With PBEsol+DMFT, we obtain for Mn₂GeSe₄ (I-42m, tetragonal) (-2.4% strain along the [001] axis, no transverse cell relaxation) a largest lasting moment of a d shell in the paramagnet of 4.685 μB and a largest instantaneous moment of a d shell of 4.720 μB.
Calculations on MgCd₅HfO₈ (Immm, orthorhombic) with r2SCAN+D3(BJ) (remark: doubtful: it includes the strain energy of another functional's geometry) yield a formation energy of -1.9 eV per atom.